CPbSiSn (R3m)
functional: GGA-PBEsol
E_form: 0.62 eV atom⁻¹

CrGaIrRu (R3m)
functional: r²SCAN
E_form: -0.39 eV atom⁻¹

Y3MgSn2 (P4/mmm)
functional: r²SCAN
E_form: -0.69 eV atom⁻¹

FHNa2O (P21/m)
functional: r2SCAN+rVV10
E_form: -2.02 eV atom⁻¹

Ce2Cs3LiSe6 (C2/m)
functional: r2SCAN+rVV10
E_form: -1.70 eV atom⁻¹

Mn17YZr (P1)
functional: r²SCAN
E_form: 0.00 eV atom⁻¹

Br6PdS2 (P-1)
functional: PET-MAD-S 1.6 (machine-learned potential)
remark: doubtful: it includes the strain energy of another functional's geometry
E_form: -0.31 eV atom⁻¹

BaIr2Ni (R3m)
functional: r²SCAN
E_form: -0.21 eV atom⁻¹

Co3GePdSi3 (R3)
functional: N12
E_form: -0.66 eV atom⁻¹

CaMgCu2P2 (P-3m1)
functional: r²SCAN
E_form: -0.75 eV atom⁻¹

Ag3NPd (Pm-3m)
functional: HSE
E_form: 0.52 eV atom⁻¹

La2ZnTiO6 (P21/c)
functional: r2SCAN+rVV10
E_form: -3.34 eV atom⁻¹

ordered In0.8Al0.2P (I-4m2)
functional: HSE
E_form: -0.40 eV atom⁻¹

Ge2Pd4Si2Ti2Zr (Immm)
functional: HSE
E_form: -0.87 eV atom⁻¹

HgZr3 (Pm-3n)
functional: r²SCAN
E_form: -0.22 eV atom⁻¹

O2Sc3Sn (P63/mmc)
functional: rMS-RPBEl
E_form: -2.00 eV atom⁻¹